First-principles data

[r2SCAN] CaZn11Al in C2/m: real part of the dielectric function at 633 nm = -22, imaginary part of the dielectric function at 633 nm = 37
[r2SCAN] ZrTa4Ru5 in P4/mmm: real part of the dielectric function at 633 nm = 11, imaginary part of the dielectric function at 633 nm = 22
[r2SCAN] GeSnTb in Cmcm: real part of the dielectric function at 633 nm = -1.7, imaginary part of the dielectric function at 633 nm = 18
[r2SCAN] As3P2SeY6 in C2/m: real part of the dielectric function at 633 nm = 10, imaginary part of the dielectric function at 633 nm = 7.2